HSE predicts that monoclinic Ba$_{3}$Re$_{2}$O$_{9}$ (C2, monoclinic) (remark: the crystal is unstable) has an energy released on CO$_{2}$ uptake of 2.01 eV per molecule.